Q: What does PET-OMAD-S (machine-learned potential) give for orthorhombic Pd₅Al₃ (Cmmm)?
A: The cell volume (16 atoms) is 226.2 Å³.

Q: What does DFT-PBEsol give for Mn3Si (Fm-3m) (remark: doubtful)?
A: The cell volume is 174.1 Å³ and the number of formula units Z is 4.

Task: estimate the DFT (r2SCAN) result for orthorhombic PuAl₄ (Imma).
Answer: cell volume 376.2 Å³, number of formula units Z 4 and volume per atom 18.81 Å³

Q: What does r2SCAN+rVV10 give for K2Nb3Br9 (C2/m)?
A: The cell volume (Z = 4) is 1616 Å³.

Task: estimate the DFT (r2SCAN) result for trigonal NiPtIrO₆ (P3̄1c).
Answer: cell volume (Z = 2) 190.8 Å³

Task: estimate the DFT-PBEsol result for Na3Mn2SbO6 (C2/m).
Answer: cell volume 279.3 Å³ and number of formula units Z 2

Task: estimate the MACE-MPA-0 (machine-learned potential) result for tetragonal CoPtCu₂ (P4mm).
Answer: cell volume 51.35 Å³ and number of atoms in the cell 4

Q: What does DFT (LDA) give for alpha-BaZn2As2 (Pnma)?
A: The cell volume is 433.0 Å³ and the number of formula units Z is 4.

Q: What does rev-vdW-DF2 give for trigonal SbS (P3̄m1)?
A: The cell volume (Z = 6) is 304.6 Å³.

Q: What does DFT (r2SCAN) give for TaNiPt (Pbcm)?
A: The cell volume (Z = 4) is 175.9 Å³.

Task: estimate the DFT (r2SCAN) result for TlPaF6 (Cmme).
Answer: cell volume 575.0 Å³ and number of atoms in the cell 32

Q: What does DFT (r2SCAN) give for CsSnCl₂Br perovskite (P4/mmm)?
A: The cell volume is 181.7 Å³, the number of atoms in the cell is 5 and the volume per atom is 36.35 Å³.

Q: What does DFT-PBEsol give for tetragonal ZrNbMo₂Ge₂ (P4mm)?
A: The cell volume is 99.55 Å³, the number of atoms in the cell is 6 and the volume per atom is 16.59 Å³.

Task: estimate the SevenNet-l3i5 (machine-learned potential) result for cubic Sr₂TiFeO₆ (Fm3̄m).
Answer: cell volume 490.4 Å³ and number of atoms in the cell 40

Q: What does MACE-MPA-0 (machine-learned potential) give for orthorhombic NaAgO₂ (Pmmm)?
A: The cell volume is 53.91 Å³ and the number of atoms in the cell is 4.

Q: What does r2SCAN+D3(BJ)-ATM give for orthorhombic MoNb₂WSe₈ (Pmm2)?
A: The cell volume (12 atoms) is 258.0 Å³ and the volume per atom is 21.50 Å³.